DFT results

## ordered Hf0.5Ti0.5S3 (space group Pm), electron transport
HSE06 with spin–orbit coupling results
highest power factor over relaxation time (300 K): 7.8 ×10¹⁰ W/(m K² s)
highest power factor over relaxation time (600 K): 17 ×10¹⁰ W/(m K² s)
highest power factor over relaxation time (900 K): 25 ×10¹⁰ W/(m K² s)